Computed values

* Ga<sub>5</sub>As<sub>3</sub>S<sub>3</sub> (Pmm2), Ni replacing Ga, 1a (0, 0, 0): r2SCAN with HSE06 band edges unpaired-spin count for q = 0 3, unpaired-spin count for q = -1 2, unpaired-spin count for q = -2 1